{"compound": "uranium nickel antimonide (UNiSb2)", "space_group": "P4/nmm", "method": "r2SCAN", "ħω_p [eV]": 2.91, "rms band velocity at the Fermi level [×10⁵ m/s]": 3.40, "ρ_0 × λ [×10⁻¹⁶ Ω m²]": 21.3, "lowest Drude plasma frequency [eV]": 1.56, "Drude plasma energy (maximum over directions) [eV]": 3.38, "ρ_0λ along the best axis [×10⁻¹⁶ Ω m²]": 16.2}
{"compound": "RbZn2AsH2", "space_group": "Cmcm", "method": "r2SCAN shifted to the HSE06 gap", "n(0)": 2.24, "high-frequency dielectric constant": 5.04, "optical constant n at 589 nm": 2.39, "birefringence Δn at long wavelengths": 0.155, "589 nm birefringence": 0.198, "Abbe's number": 11}
{"compound": "geikielite (magnesium titanate)", "space_group": "R-3", "method": "optB86b-vdW", "calculated smallest direct gap [eV]": 3.61, "experiment": "band gap = 3.7 eV (geikielite)"}
{"compound": "La-Y-Ag-Cu compound LaYAgCu", "space_group": "P4mm", "system": "Fe_Cu, substitution level 1/8", "method": "PBEsol", "D(E) averaged from about 0.4 eV below to about 0.4 eV above E_F [states/eV per atom]": 0.885}